We ran r²SCAN+U on FeSc(AsO4)2 [I-4m2] and found that its mean onsite force constant of the iron atoms is 146 N/m, its mean onsite force constant of the scandium atoms is 233 N/m, its mean onsite force constant of the arsenic atoms is 771 N/m and its mean onsite force constant of the oxygen atoms is 274 N/m.